First-principles data

compound  symmetry  system  functional  lowest zone-centre optic mode frequency (negative when imaginary) [cm⁻¹]
Na2MgSnSe4  I-4  at 1 GPa  HSE  55.00